Simulation summary

- LiSO3Br in C2/m, No. 12: r²SCAN+rVV10 shifted to the HSE06 gap refractive index at long wavelengths 1.66, electronic permittivity 2.75, refractive index at 589 nm 1.68, birefringence at long wavelengths 0.215, birefringence at 589 nm 0.239, Abbe number 42